compound  symmetry  functional  V/N [A^3/atom]
NiH  Fm-3m  PBE  6.4